First-principles data

BaSrAs in P3m1, #156
functional: r2SCAN+rVV10
energy above the convex hull: 104 meV/atom
cohesive energy (E$_{coh}$): 3.46 eV per atom
density: 3.42 g/cm3

CdInGaTe2Se2 in C2
functional: r2SCAN+rVV10
energy above the convex hull: 25 meV/atom
cohesive energy (E$_{coh}$): 3.07 eV per atom
density: 5.49 g/cm3
E$_{form}$ (SOC): -0.575 eV per atom

AgPt$_{3}$AlGa in Pmc2$_{1}$, #26
functional: r2SCAN
calculated E$_{gap}$: 0.00 eV

Mg$_{2}$V$_{2}$O$_{7}$ in C2/m, #12
functional: r2SCAN
Fröhlich coupling constant α for holes: 5.73
effective LO phonon energy ħω_LO: 61 meV